First-principles data

Ca5CAs2 in P21/c, monoclinic was studied in r²SCAN, where its unit cell volume equals 802.2 Å³ and its number of formula units Z equals 4.

Mg5RhAu2 in Pbam, orthorhombic was studied in r²SCAN, where its unit cell volume equals 278.6 Å³, its number of formula units Z equals 2 and its volume per atom equals 17.41 Å³.